First-principles data

crystal & symmetry & theory & remark & total magnetization per formula unit [Bohr magnetons] \\
\hline
tetrataenite (NiFe) & - & PBEsol & - & 3.17 \\
MnMg2H7 & Fmm2 & r2SCAN & - & 0.00 \\
TiCuF6 & P-1 & PBE & - & 0.00 \\
K2EuSiSe5 & P21/c & rev-vdW-DF2 & in its own antiferromagnetic order & 0.00 \\
TiLiNaOF4 & Pnma & r²SCAN+rVV10 & - & 0.00 \\
VAu2Sb & C2/m & r²SCAN+rVV10 & - & 0.01 \\
Fe2LiSi & Fm-3m & PBEsol+SOC & another spin order may be lower & 2.35 \\
MnLi2TeSe & I212121 & r2SCAN & - & 0.00 \\
Cd2Au3Ba & Pnma & r2SCAN & - & 0.00 \\
Ta3Ni4K3O17 & P3m1 & r2SCAN & - & 0.00 \\
K3Ba2Sb3 & I-42m & r²SCAN+rVV10 & - & 0.00 \\
In2RhLi & Fm-3m & PBEsol & - & 0.00 \\
Zn4Mg2TlLiS8 & Pmn21 & r²SCAN+rVV10 & - & 0.00 \\
BiTl2Au & Cmcm & r²SCAN+rVV10 & - & 0.00 \\
PH4Cl & F-43m & r²SCAN+D4 & - & 0.00 \\
post-perovskite RhCaO3 & - & vdW-DF-C09 & - & 0.04 \\
Mn4AsTe3 & P-6m2 & r2SCAN & - & 0.00 \\
Sc2Mn4SiGeC2 & Amm2 & PBEsol & another spin order may be lower & 4.40 \\
Ni2Na7CsO6 & C2/m & r2SCAN & - & 0.00 \\
Ti2HfBa3O9 & P-3m1 & r²SCAN+rVV10 & - & 0.00 \\
Sb2Se2S & R-3m & r²SCAN+rVV10 & - & 0.00 \\
K2VO6P & Cc & r2SCAN & - & 0.00 \\
TiLi2O3 & Cmc21 & PBE & - & 0.00 \\
In2MgGeN4 & I-42m & r2SCAN & - & 0.00 \\
CoPdB & Fmmm & PBEsol & another spin order may be lower & 0.91 \\
AlRhNi & P-3m1 & r2SCAN & - & 0.00 \\
IrLaSbO6 & P312 & TM & - & 1.00 \\
inverse spinel In2CdS4 & Imma & r2SCAN & - & 0.00 \\
AgFeS2 & I-42d & r2SCAN & - & 0.00 \\
ZnAs & Pbca & r²SCAN+rVV10 & - & 0.00 \\
CrNaK2H6 & Fm-3m & HSE06 & other calculations of this phase find no net moment & 3.0 \\
La3Ni4Ga7 & C2/m & r²SCAN+rVV10 & - & 0.00 \\